We ran r²SCAN+U on NiAu3O6 [P3121] and found that its conventional cell volume (Z = 3) is 501.3 Å³ and its volume per atom is 16.71 Å³.
When CoMnSn [I4mm] is calculated with PBEsol, the conventional cell volume (6 atoms) is 86.54 Å³.
When LaBi2Te4I [P3m1] is calculated with optB86b-vdW, the conventional cell volume is 302.9 Å³, the number of formula units Z is 1 and the volume per atom is 37.86 Å³.
We ran PBEsol on Sn4Te5 [I4/m] and found that its conventional cell volume is 568.5 Å³ and its number of formula units Z is 2.
When F6FeMgTl2 [Cmmm] is calculated with PBE+U, the conventional cell volume (20 atoms) is 296.0 Å³.
When Cs2STe2Tl2 [P-1] is calculated with r2SCAN, the conventional cell volume is 297.4 Å³, the number of formula units Z is 1 and the volume per atom is 42.48 Å³.
We ran HSE06 on La2NbO24P4S2Ta [P1] and found that its conventional cell volume is 538.9 Å³ and its number of formula units Z is 1.
When BrGaHg [P3m1] is calculated with r²SCAN+rVV10, the conventional cell volume (3 atoms) is 84.93 Å³.
When Ag2UBr6 [R-3] is calculated with r²SCAN+U, the conventional cell volume (hexagonal axes, 27 atoms) is 855.4 Å³ and the volume per atom is 31.68 Å³.
When Ag2Au6BiSb [C2] is calculated with PBEsol, the conventional cell volume is 375.3 Å³, the number of atoms in the cell is 20 and the volume per atom is 18.77 Å³.
We ran r²SCAN+rVV10 on VMo2 [C2/m] and found that its conventional cell volume (Z = 4) is 176.1 Å³.
When RbSnTe2 [I4/mcm] is calculated with r2SCAN, the conventional cell volume is 602.2 Å³ and the number of formula units Z is 4.